Computed values

monoclinic Cu2NiSnO4 (P2/m) was studied in r2SCAN meta-GGA, where its volume of the unit cell equals 96.88 Å³ and its number of atoms in the cell equals 8.